First-principles data

formula; space group; case; theory; remark; formation energy at the VBM for charge state +2 [eV]; formation energy at the VBM for charge state -1 [eV]; formation energy at the VBM for charge state -2 [eV]
rhombohedral HgInAsSe; R3m; vacant Hg site, in the growth limit that most favours this defect; r2SCAN+rVV10 with HSE06 band edges; further charges may be stable; 2.30; 2.01; 2.33